[DFT-r2SCAN] AuSiAs [C2], at 600 K: heat-carrier mean free path (median) = 85 nm, v_median of heat-carrying phonons = 2.1 km/s, τ_median of heat-conducting phonons = 36 ps
[r2SCAN+U] FeGeB2O6 [P-1], 300 K: heat-carrier mean free path (median) = 42 nm, v_median of heat-carrying phonons = 4.4 km/s, τ_median of heat-conducting phonons = 9.0 ps
[DFT-r2SCAN] CrUSe3 [Pnma], at 300 K: heat-carrier mean free path (median) = 16 nm, v_median of heat-carrying phonons = 1.7 km/s, τ_median of heat-conducting phonons = 7.9 ps
[DFT-r2SCAN] yttrium borate [R-3c], 300 K: heat-carrier mean free path (median) = 17 nm, v_median of heat-carrying phonons = 3.3 km/s, τ_median of heat-conducting phonons = 4.8 ps